DFT results

compound & space group & case & functional & remark & Seebeck coefficient (1e+18 cm⁻³ doping, 600 K) [μV/K] & Seebeck coefficient (1e+19 cm⁻³ doping, 600 K) [μV/K] & Seebeck coefficient (1e+20 cm⁻³ doping, 600 K) [μV/K] & Seebeck coefficient (1e+21 cm⁻³ doping, 600 K) [μV/K] \\
\hline
Ho₂O₂S (holmium oxysulfide) & P3̄m1, #164 & p-type carriers & r2SCAN with spin–orbit coupling & - & 674 & 476 & 283 & 112 \\
strontium calcium sulfide (Sr₂CaS₃) & P3̄m1, #164 & p-type carriers & HSE06 with spin–orbit coupling & - & 639 & 442 & 253 & 101 \\
ordered In₀.₅Al₀.₅N & Pna2₁, #33 & p-type carriers & r2SCAN with spin–orbit coupling & - & 773 & 575 & 378 & 192 \\
La2O2(O2) & C2/m & holes & HSE06 with spin–orbit coupling & - & 783 & 585 & 389 & 208 \\
cubic nickel diphosphide & Pa3̄, #205 & p-type carriers & HSE06 with spin–orbit coupling & - & 112 & 117 & 141 & 95 \\
chalcopyrite CdSiSb₂ & - & p-type carriers & r2SCAN with spin–orbit coupling & The undoped crystal's own electrons and holes change the coefficient by 10 μV/K or more up to 10¹⁹ per cm³ at 900 K, and the second set's often at heavier doping and lower temperature too. Those values hang on the gap, and on giving electrons and holes the same relaxation time. r2SCAN usually makes a gap too narrow. HSE06 gives these bands a gap of 0.84 eV & 458 & 279 & 140 & 58 \\
strontium bismuth vanadium oxide (SrBi₆V₄O₂₀) & P1̄, #2 & p-type carriers & HSE06 with spin–orbit coupling & - & 715 & 517 & 318 & 108 \\
NaHF₂ (sodium hydrogen fluoride) & I4/mcm, #140 & p-type carriers & r2SCAN with spin–orbit coupling & - & 911 & 712 & 514 & 317 \\
rubidium lithium vanadium oxide (Rb₂LiVO₄) & Cmc2₁, #36 & p-type carriers & HSE06 with spin–orbit coupling & The holes are so heavy that they may hop rather than move in bands, which the calculation assumes & 802 & 603 & 405 & 207 \\
BaB2S4 & Cc & holes & HSE06 with spin–orbit coupling & - & 775 & 576 & 378 & 183 \\
IrSbSe₄ & C2/m, #12 & electron carriers & r2SCAN with spin–orbit coupling & The undoped crystal's own electrons and holes change the coefficient by 10 μV/K or more up to 10¹⁸ per cm³ at 600 K and up to 10¹⁹ at 900 K, and the second set's often at heavier doping and lower temperature too. Those values, of which some even have their sign reversed, hang on the gap, and on giving electrons and holes the same relaxation time. r2SCAN usually makes a gap too narrow. HSE06 gives these bands a gap of 0.95 eV & -506 & -507 & -316 & -143 \\
BaPd(SeO3)2 & C2/c & holes & r2SCAN with spin–orbit coupling & - & 681 & 483 & 288 & 112 \\